Calculated properties

Experiment gives Cd (phase not stated) a mean surface energy of 0.67 J/m² (573 K). Within r2SCAN meta-GGA, the (10-11) surface of hcp Cd (#194) (outermost layer Cd, subsurface Cd) is found to have a γ_surf of 0.7 J/m². CaSeO4 (#31) was studied in DFT (PBEsol) (remark: without LO-TO splitting), where its ω_max(Γ) equals 887 cm^-1. Nb_Al in melt-quenched amorphous LaAlO (atomic ratio La:Al:O = 20:20:60) was studied in HSE06 hybrid DFT (remark: this method failed its lab check; a learned potential made the glass), where its SD of the (+2/+1) level above E_V over sites equals 0.38 eV, its SD of the (+1/0) level above E_V over sites equals 0.29 eV and its SD of the (0/-1) level above E_V over sites equals 0.29 eV. Within r2SCAN+rVV10 with HSE06 band edges, monolayer GaTe on TiTe2 (remark: this method failed a lab check: a barrier's change between two contacts, against spectra) is found to have an n-type barrier height of 1.312 eV and a p-type barrier height of 0.81 eV. Na2CaPuCl8 (P2/m) was studied in r2SCAN+U, where its mean Bader atomic volume of sodium equals 9.6 Å³, its mean Bader atomic volume of calcium equals 13.6 Å³, its mean Bader atomic volume of plutonium equals 18.1 Å³ and its mean Bader atomic volume of chlorine equals 35.6 Å³. Within r2SCAN with HSE06 band edges, P on Si's site in SrSiO3 (Pm-3m) (in the growth that favours it most) is found to have an E_f(q = +1, E_F = E_VBM) of 0.07 eV, an E_f(q = 0, E_F = E_VBM) of 3.89 eV and an E_f(q = -1, E_F = E_VBM) of 7.50 eV. Within r2SCAN meta-GGA, Sc7NCl12 (#148) is found to have a μ_0M_s of 0.00 T and a DOS spin polarization at E_F of 68 %. Within r2SCAN meta-GGA, Zr2GeSiSe2 (#115) is found to have a modulus of rigidity (G) of 71.5 GPa, an elastic modulus (E) of 175 GPa, a Poisson coefficient of 0.23, a density of 6.44 g/cm3, a bulk modulus of 102 GPa and a universal elastic anisotropy index of 1.1.